First-principles data

crystal, space group, expt., functional, compression modulus [GPa]
PbLa4Se3, I4/mmm, -, r2SCAN, 63
La12Ni6Au, "Im-3, #204", -, r2SCAN, 42
ScRuP, "Pnma, #62", -, r2SCAN, 185
LiSiBO4, "I-4, #82", -, r2SCAN, 102
2H-NbSe2, -, bulk modulus 41 GPa, r2SCAN+rVV10, 45
VMnC, "P4/nmm, #129", -, r2SCAN, 143
Ra2BaLaPd4, "P21/m, #11", -, r2SCAN, 31
CuMg4Zn12Be2AlTe20, I-4, -, r2SCAN, 47
Zr3Ti3Ge2Si, "P-62m, #189", -, r2SCAN, 139
La2CuSi2, "C2/m, #12", -, r2SCAN, 58
MgAs2S4, C2/m, -, r2SCAN+rVV10, 27
Ba8ZrNb19O36, "P4/mmm, #123", -, r2SCAN, 193